triclinic La5Mo2O12 (P1), at 300 K by r²SCAN+U => median free path (heat carriers) 45 nm, median speed (heat carriers) 2.8 km/s, median lifetime (heat carriers) 13 ps
trigonal SrSnTeO6 (P312), at 600 K by r²SCAN => median free path (heat carriers) 17 nm, median speed (heat carriers) 2.7 km/s, median lifetime (heat carriers) 6.4 ps
LiPdGaF6 (P-31c), at 300 K by r²SCAN => median free path (heat carriers) 37 nm, median speed (heat carriers) 2.8 km/s, median lifetime (heat carriers) 11 ps
MgGeP2 (I-42d), at 300 K by r²SCAN => median free path (heat carriers) 200 nm, median speed (heat carriers) 3.2 km/s, median lifetime (heat carriers) 54 ps
black dioptase (copper metasilicate), at 300 K by r²SCAN => median free path (heat carriers) 83 nm, median speed (heat carriers) 3.4 km/s, median lifetime (heat carriers) 22 ps
Sm2SiO4Se (Pbcm), at 300 K by r²SCAN => median free path (heat carriers) 15 nm, median speed (heat carriers) 2.2 km/s, median lifetime (heat carriers) 7.4 ps
CrF3 (R-3c), at 600 K by r²SCAN+U => median free path (heat carriers) 14 nm, median speed (heat carriers) 3.7 km/s, median lifetime (heat carriers) 3.5 ps
hexagonal Sr3(BO3)P (P6_3/mmc), at 600 K by r²SCAN => median free path (heat carriers) 20 nm, median speed (heat carriers) 2.8 km/s, median lifetime (heat carriers) 4.5 ps